First-principles data

compound & symmetry & theory & result \\
\hline
GdNiO3 & R-3c & DFT-PBEsol & cell volume V (hexagonal axes) 310.8 Å³; number of atoms in the cell 30 \\
NbC & P63/mmc & MS2 & volume of the conventional unit cell (4 atoms) 45.31 Å³ \\
Gd2CoAl4Si2 & I4/mmm & DFT-PBEsol & unit cell volume (18 atoms) 319.8 Å³ \\
Pd2AuZn3 & P4/mmm & optB88-vdW & conventional cell volume 88.82 Å³; number of formula units Z 1 \\
Nb5In & P4/mmm & AM05 & volume of the conventional unit cell 108.0 Å³; number of formula units Z 1 \\
AgZn2BO4 & I-42m & MACE-MPA-0 (machine-learned potential) & unit-cell volume (16 atoms) 174.0 Å³ \\
SrAu2S2 & P-3m1 & DFT-PBEsol & cell volume V (Z = 1) 109.8 Å³ \\
WCr3 & Fm-3m & PET-OMat-S (machine-learned potential) & volume of the unit cell 204.7 Å³; number of formula units Z 4 \\
BiMnSe3 & P21/m & DFT-PBEsol & unit cell volume 230.5 Å³; number of formula units Z 2 \\
ZnGaSnSb3 & Imm2 & DFT-HSE06 & unit cell volume 370.4 Å³; number of atoms in the cell 12 \\
Zn2AgBiO4 & Pmc21 & DFT-PBEsol & conventional cell volume (16 atoms) 215.9 Å³ \\
GaBN2 & R3m & DFT-PBEsol & unit cell volume (hexagonal axes, Z = 3) 102.8 Å³ \\
CrFeAs & F-43m & DFT-r2SCAN & volume of the unit cell (Z = 4) 182.0 Å³ \\
Sc2YGaN4 & C2/m & vdW-DF3-opt2 & unit-cell volume 188.8 Å³; number of formula units Z 2; volume per atom 11.80 Å³ \\
LaIr2 & Fd-3m & PET-OMat-S (machine-learned potential) & cell volume V 463.4 Å³; number of formula units Z 8; volume per atom 19.31 Å³ \\
AuCuO & P21/m & DFT-PBEsol & unit-cell volume (Z = 4) 176.5 Å³ \\
PtB2 & Pmmn & DFT-r2SCAN & unit cell volume 59.88 Å³; number of formula units Z 2 \\
HfZrS2Se2 & Cm & PET-MAD-S 1.6+D3(BJ) (machine-learned potential) & volume of the conventional unit cell 286.6 Å³; number of formula units Z 2 \\
hexagonal K3Sb & - & BLYP+D3(BJ) & volume of the unit cell (8 atoms) 316.2 Å³ \\
Cu4S3O & I-42m & PET-MAD-S 1.6 (machine-learned potential) & volume of the conventional unit cell 249.1 Å³; number of formula units Z 2 \\
KBF4 & I-42m & DFT-PBE & unit cell volume 199.4 Å³; number of atoms in the cell 12; volume per atom 16.62 Å³ \\
V2CrIr9 & P4/mmm & DFT-r2SCAN & cell volume V 165.8 Å³; number of formula units Z 1 \\
SnWO5 & Pmn21 & DFT-PBE & volume of the conventional unit cell 203.0 Å³; number of atoms in the cell 14 \\
CePdIn & P-62m & DFT-r2SCAN & conventional cell volume (Z = 3) 210.7 Å³ \\
CsNa2GdBr6 & R3 & r2SCAN+rVV10 & unit cell volume (hexagonal axes) 1013 Å³; number of atoms in the cell 30 \\
SrZn2O3 & Cmc21 & HSEsol & volume of the conventional unit cell 331.9 Å³; number of atoms in the cell 24; volume per atom 13.83 Å³ \\
Ba2CaMgSi2 & Pmc21 & DFT-r2SCAN & unit cell volume (Z = 2) 365.6 Å³ \\
InAlSSe & Pm & HSE06+D3 & unit cell volume 208.5 Å³; number of atoms in the cell 8 \\
Si7C & P-4m2 & DFT (LDA) & volume of the conventional unit cell (Z = 1) 135.3 Å³; volume per atom 16.91 Å³ \\
ordered Hf0.75Zr0.25S2 & P-42m & DFT-PBE & unit-cell volume 246.1 Å³; number of atoms in the cell 12 \\
Sb2SnTe4Se & P1 & r2SCAN+D3(BJ) & volume of the unit cell 291.9 Å³; number of atoms in the cell 8; volume per atom 36.49 Å³ \\
Au2Ni3AgIn2 & C222 & DFT-PBEsol & conventional cell volume (Z = 2) 241.9 Å³; volume per atom 15.12 Å³ \\